DFT results

Crystal  Symmetry  Case  Theory  Sommerfeld constant [mJ/(mol K²)]
Mo<sub>2</sub>PrSi<sub>2</sub>C  #123  -  PBEsol+DMFT  7.908
FeMn<sub>3</sub>B<sub>4</sub>  #6  -  PBEsol+DMFT  81.20
CaRh3SnGe  P-6m2  -  PBEsol+DMFT  6.666
Pd<sub>2</sub>HfMg  #65  -  PBEsol+DMFT  5.400
TaNbVWTe8  Cm  -  PBEsol+DMFT  37.63
Mn<sub>4</sub>V<sub>3</sub>Ge  #166  -  PBEsol+DMFT  41.824
NbZrGe<sub>2</sub>Sb<sub>2</sub>  #99  -  PBEsol+DMFT  4.332
NiPt<sub>2</sub>Si  #69  -  PBEsol+DMFT  3.308
Ru<sub>4</sub>ZrSi<sub>3</sub>  #123  at the lattice parameters of ZrRu<sub>4</sub>Al<sub>3</sub>  PBEsol+DMFT  3.264
Mo<sub>4</sub>W<sub>3</sub>  #42  -  PBEsol+DMFT  9.660
L12 Co<sub>3</sub>Ti  #221  +2.4% axial strain in the [111] direction  PBEsol+DMFT  24.128
ordered Hf<sub>0.8</sub>Ti<sub>0.2</sub>Zn(101) slab  #123  slab thickness = 6.3 Å  PBEsol+DMFT  4.454
NbHf<sub>2</sub>Te<sub>2</sub>  #139  -  PBEsol+DMFT  5.405
MoHf<sub>2</sub>Se<sub>2</sub>Te<sub>4</sub>  #156  -  PBEsol+DMFT  9.036
NbTiBa<sub>2</sub>O<sub>6</sub>  #225  at 2 GPa  PBEsol+DMFT  8.68
MoAs<sub>2</sub> (molybdenum diarsenide)  #36  biaxially strained by -2% in the (001) plane  PBEsol+DMFT  1.512